DFT results

Calculations on BaFe<sub>2</sub>O<sub>4</sub> (barium monoferrite) (Cmc2<sub>1</sub>, orthorhombic) with r²SCAN+U yield a total magnetic moment of 0.00 μB per formula unit.
Calculations on Sb<sub>2</sub>SiO<sub>5</sub> (Cmc2<sub>1</sub>, orthorhombic) with r²SCAN+rVV10 yield a total magnetic moment of 0.00 μB per formula unit.
Calculations on spinel Cu<sub>2</sub>GeO<sub>4</sub> with PBEsol yield a net magnetic moment of 0.00 μB/formula unit.
With r2SCAN, we obtain for Re<sub>2</sub>FeB (Cmcm, orthorhombic) a net moment per formula unit of 2.37 μB.
With r2SCAN, we obtain for Ti<sub>3</sub>W<sub>4</sub>C<sub>7</sub> (P6<sub>3</sub>/mmc, hexagonal) a net magnetic moment of 0.00 μB/formula unit.
With r2SCAN, we obtain for Ag<sub>3</sub>CrS<sub>4</sub> (Pmn2<sub>1</sub>, orthorhombic) a magnetic moment per formula unit of 1.00 μB.
With r2SCAN, we obtain for Ba<sub>2</sub>HfNbTe<sub>6</sub> (P3, trigonal) a total magnetic moment of 0.00 μB per formula unit.
Calculations on V<sub>2</sub>Mo<sub>4</sub>Co<sub>7</sub> (R-3m, rhombohedral) with PBE yield a total magnetic moment of 0.00 μB/formula unit.